Computed values

Hf₂Ni₅Cu₂ [C2/m, No. 12] by DFT-r2SCAN -> nearest-neighbour Cu–Cu distance 2.30 angstrom, nearest-neighbour Ni–Cu distance 2.36 angstrom, nearest-neighbour Ni–Ni distance 2.38 angstrom, nearest-neighbour Hf–Ni distance 2.64 angstrom
Bi4O4ICl3 [P4mm] by r2SCAN+rVV10 -> ab-plane hole mass 0.50 m₀